* Bi₂Cu₅B₄O₁₄ (No. 2): r2SCAN meta-GGA field gradient Vzz (Bi) -66.8 ×10²¹ V/m², field gradient's asymmetry (Bi) 0.21, quadrupole coupling size (Bi) 682 MHz, highest NQR line (Bi) 113 MHz